Simulation summary

## In3Ga2P4As [I-4m2], at 6 GPa
PBEsol results
electron effective mass: 0.10 m_e

## ZrFe4Si2 [P42/mnm], (001) surface, 5.5 Å film
PBEsol+DMFT results
largest lasting moment of a d shell in the paramagnet: 2.002 μB
largest instantaneous moment of a d shell: 2.451 μB

## beta-K2Hg3Ge2S8
r2SCAN+rVV10 and r2SCAN results
elastic constant (C11): 43.6 GPa
elastic constant (C12): 20.0 GPa
elastic constant (C13): 18.0 GPa
elastic constant (C22): 30.4 GPa
elastic constant (C23): 16.1 GPa
elastic constant (C33): 53.2 GPa

## BaCdAsF [P4/nmm]
r2SCAN with spin–orbit coupling results
undoped carriers of each sign (600 K): 3e+14 per cm³
undoped carriers of each sign (900 K): 3e+16 per cm³

## CdHgZn4S6 [P3m1]
PBEsol results
remark: without LO-TO splitting
highest zone-center phonon: 335 cm-1

## ScAgSe2 [P-3m1]
HSE06 results
theoretical band gap: 1.54 eV

## Cs3Rb2NpF9 [P-3m1]
r2SCAN+U results
magnetic moment: 0.20 μB/atom

## GaHf2TaO8(100) surface [I-42m]
r²SCAN results
surface energy: 1.50 J/m2

## NaLiTeO4 [I-4], under uniaxial strain of +1.6% in the [110] direction
B3LYP results
lowest optical phonon at the zone centre (negative if imaginary): 143.6 cm⁻¹

## TbIBr2 [C2/m]
rev-vdW-DF2 results
remark: 4f moments left out
magnetic moment: 0.00 μB/atom

## K2NaBP2 [C2/m], at 300 K
r2SCAN+rVV10 results
lattice thermal conductivity: 1.0 W/(m K)
isotopically pure lattice thermal conductivity: 1.0 W/(m K)
lattice thermal conductivity in 100 nm grains: 0.91 W/(m K)
lattice thermal diffusivity: 0.76 mm²/s
isochoric heat capacity: 1.37 MJ/(m³ K)

## In2GaSn3 [Cmmm]
r²SCAN results
electrons per atom (filled shells, In 5s): 1.4
band centre from the Fermi level (filled shells, In 5s): -4.33 eV
electrons per atom (filled shells, In 5p): 1.6
band centre from the Fermi level (filled shells, In 5p): -4.04 eV
electrons per atom (filled shells, Ga 4s): 1.4
band centre from the Fermi level (filled shells, Ga 4s): -5.37 eV

## Hf5Mo [Cmmm]
HSE06 results
theoretical band gap: 0.00 eV

## Cu2GeS3 [Cmc21]
r²SCAN results
rms displacement along one axis at 298 K (Cu): 0.117 Å
rms displacement along one axis at 298 K (Ge): 0.085 Å
rms displacement along one axis at 298 K (S): 0.091 Å

## Mg4Se3S [Pm-3m], electrons
HSE06 with spin–orbit coupling results
highest power factor over relaxation time (with a coefficient of at least 100 microvolt per K, 300 K): 2.4 ×10¹⁰ W/(m K² s)
highest power factor over relaxation time (with a coefficient of at least 100 microvolt per K, 600 K): 16 ×10¹⁰ W/(m K² s)

## Ba3Mn2ZrO9 [P63/mmc]
r2SCAN+U results
distance to the next valence band of its spin: 0.00 eV